{"formula": "CaC2-type BaC2", "case": "CB electrons", "xc": "r²SCAN+SOC", "Seebeck coefficient at 900 K and a carrier concentration of 1e+18 cm⁻³ [μV K⁻¹]": -626, "Seebeck coefficient at 900 K and a carrier concentration of 1e+19 cm⁻³ [μV K⁻¹]": -429, "Seebeck coefficient at 900 K and a carrier concentration of 1e+20 cm⁻³ [μV K⁻¹]": -236, "Seebeck coefficient at 900 K and a carrier concentration of 1e+21 cm⁻³ [μV K⁻¹]": -82}